Calculated properties

r²SCAN, intrinsic part, bands filled at 300 K gives Hf2CBi in R-3m an unconventional spin Hall conductivity (r²SCAN, spin polarisation along the spin flow) of 97 ħ/e S/cm and an intrinsic spin Hall conductivity calculated with r²SCAN of -417 ħ/e S/cm.
r²SCAN, intrinsic part, bands filled at 300 K predicts that SSb4Sc5 in I4/mmm, No. 139 has an unconventional spin Hall conductivity (r²SCAN, spin polarisation along the spin flow) of 21 ħ/e S/cm and an intrinsic spin Hall conductivity calculated with r²SCAN of -36 ħ/e S/cm.